When Al on Ge's site in BaGeF6 (space group R-3m) (in the growth that favours it most) is calculated with r2SCAN with HSE06 band edges (remark: further charges may be stable), the formation energy with Fermi level at valence band top (charge -1) is 3.32 eV.

When rhombohedral RuLiO₃ (space group R3c) is calculated with DFT (r2SCAN), the density is 5.39 g/cm³, the energy above competing phases is 12 meV/atom and the cohesive energy is 4.75 eV/atom.

We ran DFT (r2SCAN) on monoclinic Th₂NaK₃O₆ (space group C2/c) and found that its mean on site force constant (K) is 46 N/m, its mean on site force constant (Na) is 35 N/m, its mean on site force constant (Th) is 331 N/m and its mean on site force constant (O) is 110 N/m.

We ran DFT (r2SCAN) on tetragonal thallium(I) metaborate (space group P4₁) and found that its elastic constant (C16) is -0.5 GPa.

We ran DFT (r2SCAN) on monoclinic GaSc₃O₄ (space group P2₁/c) and found that its density is 4.27 g/cm³, its energy above competing phases is 98 meV/atom, its cohesive energy is 6.49 eV/atom and its states at Fermi level is 0.06 per eV per atom.

We ran r2SCAN+rVV10 on triclinic C₂₀H₂₀N₂NiO₁₀ (space group P1̄) and found that its electrons per atom (filled shells, C 2p) is 2.6, its band centre from the valence band top (filled shells, C 2p) is -5.05 eV, its electrons per atom (filled shells, O 2p) is 4.8 and its band centre from the valence band top (filled shells, O 2p) is -4.17 eV.

When rhombohedral MgSc₂O (space group R3̄m) is calculated with DFT (r2SCAN), the shear modulus is 42.3 GPa, the Young's modulus is 108 GPa, the Poisson ratio is 0.28, the density is 3.13 g/cm³, the hydrostatic bulk modulus is 80.9 GPa and the universal anisotropy index is 4.1.

We ran r2SCAN+rVV10 on triclinic C₂H₆BF₄N₅ (space group P1̄) and found that its field gradient Vzz (B) is -0.09 ×10²¹ V/m², its field gradient's asymmetry (B) is 0.82, its quadrupole coupling size (B) is 0.089 MHz and its highest NQR line (B) is 0.049 MHz.

We ran DFT (r2SCAN) on tetragonal SnZn₂SiP₄ (space group I4̄) and found that its powder d is 53.3 pm/V, its largest d with pump and harmonic polarised alike is 72.8 pm/V and its Miller ratio is 0.074 pm/V.

We ran hybrid DFT (HSE06) on Si on the N site (Si_N) in orthorhombic BaSiN₂ (space group Cmce) (site 8f at 0 0.1 0.42) (remark: further charges may be stable) and found that its transition level above valence band (+3/0) is 1.00 eV, its transition level below conduction band (+3/0) is 3.12 eV, its transition level above valence band (0/-1) is 1.99 eV and its transition level below conduction band (0/-1) is 2.13 eV.

We ran r2SCAN+rVV10 with HSE06 band edges on a S monovacancy (V_S) in orthorhombic bismuth tetrathiophosphate (space group Ibca) (site 16f at 0.1 0.11 0.5) (remark: further charges may be stable) and found that its zero phonon line (electron capture at charge +1) is 1.24 eV, its relaxation energy (electron capture at charge +1) is 1.03 eV, its mean phonon energy (electron capture at charge +1) is 31 meV, its lower bound on the Huang Rhys factor (electron capture at charge +1) is 33.2 and its classical barrier to nonradiative capture (electron capture at charge +1) is 0.01 eV.

When monoclinic C₁₆H₁₂O₂ (space group P2₁) is calculated with DFT (LDA), the hole mass (harmonic mean over directions) is 3.931 m_e.